DFT results

According to r2SCAN + SOC, NiPt5 in #12 has a BH_max limit of 22 kJ/m³ and a magnetization due to electron spin of 0.33 T.